At the r²SCAN+U level, Na3VSiO4(BO3) (P21/m) shows a net spin moment of 0.00 Bohr magnetons per atom.

At the r²SCAN+U level, Li6VCl8 (Fm-3m) shows an avg. Bader charge (Li) of 0.92 e, an avg. Bader charge (V) of 1.43 e and an avg. Bader charge (Cl) of -0.87 e.

At the r2SCAN level, trigonal Rb₂LiAlH₆ (P3̄m1, no. 164) shows a Rb 4p orbital occupancy per atom of 6.0, a DOS-weighted average of E − E_VBM over occupied Rb 4p states of -10.46 eV, an Al 3p orbital occupancy per atom of 2.3, a DOS-weighted average of E − E_VBM over occupied Al 3p states of -2.72 eV, a H 1s orbital occupancy per atom of 1.4 and a DOS-weighted average of E − E_VBM over occupied H 1s states of -1.99 eV.

At the r2SCAN level, orthorhombic YHfAu₆ (Pmm2, no. 25) shows a Fermi-level density of states g(E_F) in the presence of SOC of 0.34 per eV per atom.

According to r²SCAN+rVV10, rhombohedral AcMg₃Bi₃ (R3̄, no. 148) has a distance to the convex hull of 0.0 meV atom⁻¹, a cohesion energy of 3.02 eV per atom, a calculated density of 6.54 g cm⁻³ and a spin-orbit-corrected formation energy per atom of -0.577 eV per atom.

According to r²SCAN+rVV10, GdScCCl2 (P3m1) has an in-plane electron effective mass m*_ab of 0.38 m_e and an electron effective mass m_e* along the c direction of 2.7 m_e.

According to PET-OMat-S (machine-learned potential), Co2Ni8Zn (C2/m) has a formation energy per atom of -0.04 eV per atom.

At the r²SCAN+rVV10 level, triclinic silver(II) hexafluoroantimonate (P1̄, no. 2) shows an interlayer sliding barrier of 9.42 meV/Å² and an energy barrier for interlayer sliding at the more resistant gap if two exist of 9.42 meV/Å².

At the r2SCAN level, rhombohedral Ba₆V₄SeS₁₅ (R3c, no. 161) shows a formation energy per atom of -1.68 eV per atom.

At the r²SCAN+rVV10 level, Nb-terminated Nb₂AlC(0001) (211 MAX structure) with a W(110) overlayer shows an interfacial work of separation of 5.79 J/m², a W_adh (upper limit 2 × metal surface energy) of 5.79 J/m², a wetting angle θ of 61 degrees and a film–substrate separation of 2.43 Å.

At the r²SCAN+rVV10 shifted to the HSE06 gap level, orthorhombic LiCaUS₄ (Imma, no. 74) shows a long-wavelength refractive index of 2.24, an optical dielectric constant of 5.02, an index of refraction at 589 nm of 2.37, an optical anisotropy Δn in the long-wavelength limit of 0.208, a birefringence value (Δn) at λ = 589 nm of 0.255 and a threshold energy for direct absorption of 1 per micrometer of 2.97 eV.

According to r2SCAN, tetragonal Hf₂MoIr (P4/mmm, no. 123) has an electric field gradient V_zz at Hf of 1.83 ×10²¹ V/m², an asymmetry parameter η of the Hf EFG tensor of 0.00, a magnitude of the Hf quadrupole coupling constant of 149 MHz, a highest ν_NQR(Hf) of 32.0 MHz, an electric field gradient V_zz at Mo of 9.28 ×10²¹ V/m² and an asymmetry parameter η of the Mo EFG tensor of 0.00.

At the r2SCAN level, tetragonal LaIr₂Ge₂ (I4/mmm, no. 139) shows an electric field gradient V_zz at La of -7.49 ×10²¹ V/m², an asymmetry parameter η of the La EFG tensor of 0.00, a magnitude of the La quadrupole coupling constant of 37.3 MHz, a highest ν_NQR(La) of 8.00 MHz, an electric field gradient V_zz at Ge of 5.43 ×10²¹ V/m² and an asymmetry parameter η of the Ge EFG tensor of 0.00.

At the HSE06 level, monoclinic RbIn₂TaBr₈ (P2/m, no. 10) shows a calculated smallest direct gap of 0.99 eV, a calculated electronic band gap E_g with SOC included of 0.86 eV and a calculated minimum direct band gap with spin-orbit coupling of 0.94 eV.

According to r2SCAN, TlGa12As13 (R3) has an optical dielectric constant of 12.45, a wavenumber of the lowest optical phonon at the Γ point of 54 cm⁻¹ and a maximum zone-center phonon frequency with LO-TO splitting of 282 cm⁻¹.

At the r2SCAN level, tetragonal SrRuCuGe₂ (I4̄m2, no. 119) shows a Ge 4p orbital occupancy per atom of 3.2 and a Ge 4p-band center vs. E_F (occupied states) of -3.19 eV.

According to r²SCAN+U, rhombohedral Ba₃CoScO₆ (R3̄c, no. 167) has an in-plane electron effective mass m*_ab of 7.7 m_e and an electron effective mass m_e* along the c direction of 3.8 m_e.

At the r²SCAN+rVV10 with HSE06 band edges level, the S self-interstitial (Sᵢ) in 4H-tin disulfide (P6₃mc, no. 186) (remark: further charges may be stable) shows a zero-phonon line for electron capture in charge state +1 of 1.17 eV, a relaxation energy E_rel (electron capture, initial charge +1) of 0.45 eV, a mean phonon energy E_ph for capture of an electron by the +1 charge state of 28 meV, a lower limit of the Huang-Rhys parameter for electron capture at q = +1 of 16.2, a classical ΔE_b for nonradiative electron capture at charge +1 of 0.28 eV and an emission peak energy for radiative electron capture in charge state +1 of 0.72 eV.

According to r²SCAN+rVV10, tetragonal ZnGa₃Sb₄ (I4̄2m, no. 121) has a B_0 of 55 GPa.

At the r²SCAN+D4 level, orthorhombic Na₂InGaH₄ (Amm2, no. 38) (remark: doubtful) shows a mean electronic dielectric constant ε_∞ of 6.260 and a directionally averaged long-wavelength refractive index of 2.502.

At the r²SCAN shifted to the HSE06 gap level, Tl6Ge2O7 (P-3) shows an index of refraction at 589 nm for light polarized perpendicular to the c-axis of 2.23 and a n (E ∥ c, λ = 589 nm) of 2.21.

At the PBEsol level, orthorhombic Ni₂Ru₂Al₅Si₃ (Fmm2, no. 42) shows a formation energy per atom of -0.44 eV per atom.

According to PBEsol, GaB4As3PSb (P1) (-1.6% uniaxial strain along [100]) has a lowest ω_opt(Γ) (< 0 if imaginary) of 143.4 cm⁻¹, a mean electronic dielectric constant ε_∞ of 11.45 and a directionally averaged long-wavelength refractive index of 3.384.

At the r²SCAN+rVV10 level, monoclinic Zr₂TiS₆ (C2/m, no. 12) shows a B_0 of 38 GPa.

At the rMGGAC level, A15 V3Ir (Pm-3n) (+4.5% shear strain between [110] and [001]) (remark: doubtful: the run may have ended in a false, metastable or unconverged electronic or spin state) shows a N(E) within ~0.2 eV of E_F of 0.642 states/eV per atom.

At the LDA level, half-Heusler TiIrSb shows an electron band mass of 0.62 m_e.

According to HSE06, the Al-Sb pair (Al_{Ge}–Sb_{Ge}) in diamond-cubic germanium (Fd3̄m, no. 227) has an E_bind ((Al_{Ge}-Sb_{Ge})× formed from Al_{Ge}′ + Sb_{Ge}•, energy released on pairing) of 0.43 eV.

According to DD-RSH-CAM, the Hf self-interstitial (Hfᵢ) in HZO (P1̄, no. 2) (remark: further charges may be stable) has a trap level E_t − E_v (+1/0) of 5.41 eV and a trap depth E_c − E_t (+1/0) of 1.10 eV.

At the r2SCAN level, cobalt-iron-tantalum-phosphorus glass (68 at.% Co, 10 at.% Fe, 6 at.% Ta and 16 at.% P) (remark: a learned potential made the glass) shows a mass density (ρ) of 8.940 g cm⁻³, a mean coordination number of 12.11, an average nearest-neighbor bond length of 2.530 Å and an E_form of -0.092 eV per atom.

At the r²SCAN+U level, BaNi3(CO3)4 (R32) (remark: Some of its fitted couplings may be false, so none of these values can be relied on) shows a mean combined spin moment of each Ni atom and the polarization it induces of 2 μB.

At the r²SCAN+U level, monoclinic KV(SO₄)₂ (C2/m, no. 12) shows a K/G of 1.57, a speed of sound (longitudinal) of 5.05 km/s, a transverse wave speed c_T of 2.96 km/s, an average sound velocity of 3.29 km/s, a θ_D of 407 K and a theoretical minimum κ_L of 1.1 W/mK.

At the r²SCAN+rVV10 level, Ge3As2Te6 (R3m) shows a Ge 4s contribution to N(E_F) in states per eV per Ge atom of 0.025, a Ge 4p contribution to N(E_F) in states per eV per Ge atom of 0.034, an As 4s contribution to N(E_F) in states per eV per As atom of 0.003, an As 4p contribution to N(E_F) in states per eV per As atom of 0.11, a Te 5s contribution to N(E_F) in states per eV per Te atom of 0.005 and a Te 5p contribution to N(E_F) in states per eV per Te atom of 0.066.